Task: estimate the PET-OMAD-S (machine-learned potential) result for Ag2Te (silver telluride) (#19).
Answer: conventional cell volume (Z = 4) 265.4 Å³ and volume per atom 22.12 Å³

Task: estimate the SevenNet-0 (machine-learned potential) result for Cu3Si (P63/mmc).
Answer: conventional cell volume 95.68 Å³ and number of formula units Z 2

Task: estimate the PBEsol result for NbTiRuC (#187).
Answer: conventional cell volume (Z = 2) 103.2 Å³

Task: estimate the PBEsol result for Ba2ZrSnO6 (Fm-3m).
Answer: conventional cell volume 573.1 Å³ and number of formula units Z 4

Task: estimate the PBE+D3(BJ) result for MoReS3Te (#156).
Answer: conventional cell volume 110.8 Å³, number of atoms in the cell 6 and volume per atom 18.47 Å³

Task: estimate the r²SCAN+U result for K3MgCo2F9 (P4/mmm).
Answer: conventional cell volume (Z = 1) 197.7 Å³ and volume per atom 13.18 Å³

Task: estimate the PBEsol result for Mg4Ir2GeSi (#187).
Answer: conventional cell volume 134.5 Å³ and number of formula units Z 1

Q: What does PBEsol give for PrSmO3 (#156)?
A: The conventional cell volume (Z = 1) is 71.27 Å³.

Task: estimate the GFN1-xTB (tight binding) result for SnSi3 (#164).
Answer: conventional cell volume 192.9 Å³ and number of formula units Z 2

Q: What does r2SCAN give for SrTlP (#194)?
A: The conventional cell volume is 166.7 Å³ and the number of atoms in the cell is 6.

Task: estimate the PET-OMat-S (machine-learned potential) result for LaCo3Cu2 (#191).
Answer: conventional cell volume 89.44 Å³ and number of formula units Z 1

Task: estimate the r2SCAN result for RbFeSe2 (C2/c).
Answer: conventional cell volume 1906 Å³ and number of formula units Z 16

Q: What does PBEsol give for ZrNbAl (#129)?
A: The conventional cell volume is 113.6 Å³ and the number of formula units Z is 2.

Task: estimate the r²SCAN+rVV10 result for Ba2Cu3O4Br2 (#139).
Answer: conventional cell volume (22 atoms) 444.6 Å³

Task: estimate the r2SCAN result for Cu2MgSnSSe3 (#8).
Answer: conventional cell volume 369.8 Å³ and number of formula units Z 2

Q: What does LDA give for NaNCO (#160)?
A: The conventional cell volume (hexagonal axes, Z = 3) is 154.7 Å³.

Q: What does GFN1-xTB (tight binding) give for hcp Pd (P63/mmc)?
A: The conventional cell volume (2 atoms) is 31.75 Å³.

Task: estimate the r2SCAN result for VO(AsO4) (vanadyl arsenate) (#1).
Answer: conventional cell volume 180.2 Å³ and number of atoms in the cell 14

Q: What does r2SCAN give for BaSnV2O8 (#12)?
A: The conventional cell volume is 380.9 Å³ and the number of formula units Z is 2.

Q: What does r2SCAN give for In2Al5AsSb3P3 (#8)?
A: The conventional cell volume is 720.1 Å³ and the number of atoms in the cell is 28.

Q: What does SevenNet-l3i5 (machine-learned potential) give for Hf2TiMnAl3 (#183)?
A: The conventional cell volume is 121.4 Å³ and the number of atoms in the cell is 7.

Task: estimate the HSE06 result for BaBi2S4 (#63).
Answer: conventional cell volume (28 atoms) 766.4 Å³ and volume per atom 27.37 Å³

Task: estimate the r2SCAN result for PuRu (#221) (remark: doubtful).
Answer: conventional cell volume (Z = 1) 39.22 Å³

Q: What does PBEsol give for TaCu4Al3 (#123)?
A: The conventional cell volume is 105.7 Å³, the number of atoms in the cell is 8 and the volume per atom is 13.21 Å³.

Task: estimate the PET-OMat-S (machine-learned potential) result for Pd12AuIn3 (#123).
Answer: conventional cell volume (16 atoms) 260.8 Å³

Task: estimate the r2SCAN result for BaAl2H8 (barium tetrahydroaluminate) (#166).
Answer: conventional cell volume (hexagonal axes) 434.9 Å³ and number of atoms in the cell 33

Q: What does r2SCAN give for SrAgTeF (#129)?
A: The conventional cell volume is 181.9 Å³ and the number of atoms in the cell is 8.

Q: What does r2SCAN give for RbLaCu2F8 (#97)?
A: The conventional cell volume (Z = 2) is 371.8 Å³.

Q: What does SevenNet-l3i5 (machine-learned potential) give for Ba2HgBi2 (Ibam)?
A: The conventional cell volume (20 atoms) is 822.4 Å³.

Task: estimate the PET-OMat-S (machine-learned potential) result for La3Ni2B2N3 (I4/mmm).
Answer: conventional cell volume 283.5 Å³ and number of atoms in the cell 20

Q: What does RPBE give for TiMoN (#156)?
A: The conventional cell volume is 37.53 Å³ and the number of atoms in the cell is 3.

Q: What does HISS give for infinite-layer nickelate GdNiO2?
A: The conventional cell volume is 47.80 Å³ and the number of formula units Z is 1.